Calculated properties

Q: What does rVV10 give for Nb₂SiGeSe₂ (space group P4̄m2) (remark: doubtful: the reference from which the result counts may be unsound)?
A: The ΔH_mix relative to NbSiSe (P4/nmm) and NbGeSe (P4/nmm) is 5.085 meV per atom.